Simulation summary

Crystal  Symmetry  Functional  Birefringence at the HSE06 level  Index of refraction calculated with HSE06
Ca(ClO2)2  C2  HSE06, on the structure from r²SCAN, of the electrons alone, at long wavelengths  0.199  1.590